Computed values

formula, space group, functional, E_form [eV per atom]
LiCu₃, "Pm-3m, No. 221", PET-OMAD-S (machine-learned potential), 0.0
Fe₂Mo₃N₆, "P6₃22, No. 182", DFT-r2SCAN, -0.4
cadmium metavanadate, "Pm, No. 6", r²SCAN+rVV10, -2.3
Sc2Cu2Be15, C2/m, DFT-PBE, -0.2